{"formula": "FePtF5", "sg": "P-1", "xc": "r2SCAN with spin-orbit coupling, self-consistent", "magnetic anisotropy constant K (r²SCAN, self-consistent) [MJ/m³]": 0.36, "self-consistent r2SCAN magnetic anisotropy energy per magnetic atom [meV]": 0.219}